1. ordered MnBr0.5Cl2.5 in Amm2, #38: r2SCAN+U+rVV10 distance to the convex hull 140 meV atom⁻¹, DOS at EF 0.59 per eV per atom, unrenormalized Sommerfeld coefficient γ0 5.56 mJ/(mol K²), D_calc 3.15 g/cm^3